Calculated properties

crystal  symmetry  functional  remark  result
Y5ScAl4  P4/mmm  r2SCAN meta-GGA  -  volume-normalized absorption cross section of a small nanosphere in water (400–700 nm) 13 μm²/μm³; volume-normalized absorption cross section of a small nanosphere in water (700–1350 nm) 3.3 μm²/μm³
Pd3Ag  I4/mmm  r2SCAN meta-GGA  -  worst-axis ρ_0λ 12.7 ×10⁻¹⁶ Ω m²; transport spin polarization 16 %
Ta2PdRu5Si4  I4/mmm  PET-MAD-S 1.6 (machine-learned potential)  -  S-wave velocity of the polycrystalline material 2.737 km s⁻¹; Debye temperature (elastic) 382.2 K
Ca0.5Sr0.5ZrO3/PbTiO3 interface on KTaO3(001)  -  a dielectric-dependent hybrid+SOC  this method failed a lab check: barrier for electrons  conduction band lineup (PbTiO3 measured from Ca0.5Sr0.5ZrO3) -1.98 eV